First-principles data

Q: What does DFT (PBEsol) give for Cs₂CdGeS₄ [I4̄, #82]?
A: The volume of the unit cell is 474.9 Å³ and the number of formula units Z is 2.

Task: estimate the r2SCAN meta-GGA result for Sr2MgGe2N2 [P21/m].
Answer: conventional cell volume 282.0 Å³ and number of atoms in the cell 14

Task: estimate the PET-OMAD-S (machine-learned potential) result for Na₂CdSiS₄ [I4̄2m, #121].
Answer: conventional cell volume 323.7 Å³ and number of formula units Z 2

Task: estimate the PET-MAD-S 1.6 (machine-learned potential) result for Ge₄SSeTe₂ [R3̄m, #166].
Answer: unit cell volume (hexagonal axes) 573.0 Å³ and number of formula units Z 3

Q: What does mBEEF give for InAl3Sb2As2 [R3m]?
A: The unit cell volume (hexagonal axes) is 655.4 Å³ and the number of formula units Z is 3.

Task: estimate the r2SCAN meta-GGA result for FeBe4Si [F-43m].
Answer: cell volume V 196.1 Å³, number of atoms in the cell 24 and volume per atom 8.170 Å³

Task: estimate the rev-vdW-DF2 result for AlGa₃Te₁₀ [Cm, #8].
Answer: cell volume 900.9 Å³, number of formula units Z 2 and volume per atom 32.17 Å³

Task: estimate the vdW-DF-cx result for Sr₂FeTaO₆ [P4/mmm, #123].
Answer: conventional cell volume 123.8 Å³ and number of atoms in the cell 10

Task: estimate the r2SCAN meta-GGA result for Pd4Ag3Al [I4/mmm].
Answer: cell volume V (16 atoms) 249.0 Å³

Task: estimate the r²SCAN+rVV10 result for PdF₅ [C2/c, #15].
Answer: unit cell volume (24 atoms) 290.4 Å³ and volume per atom 12.10 Å³

Task: estimate the HSE06 hybrid DFT result for Pd₃FeZn₂ [P4/mmm, #123].
Answer: unit cell volume 85.95 Å³ and number of formula units Z 1

Q: What does r²SCAN+rVV10 give for NbS [I4₁md, #109]?
A: The unit cell volume (8 atoms) is 124.0 Å³ and the volume per atom is 15.50 Å³.

Q: What does mBEEF give for ZrCuPdAl [F4̄3m, #216]?
A: The cell volume is 249.9 Å³ and the number of atoms in the cell is 16.

Task: estimate the PBE+D3(BJ) result for TaMo₃S₆Se₂ [Pm, #6].
Answer: volume of the unit cell (Z = 1) 218.9 Å³

Task: estimate the r²SCAN+rVV10 result for La₂ZrS₅ [Pnma, #62].
Answer: volume of the conventional unit cell (32 atoms) 699.8 Å³ and volume per atom 21.87 Å³

Q: What does r2SCAN meta-GGA give for Y₃O₂Cl [P6₃/mmc, #194]?
A: The volume of the conventional unit cell is 201.1 Å³, the number of atoms in the cell is 12 and the volume per atom is 16.76 Å³.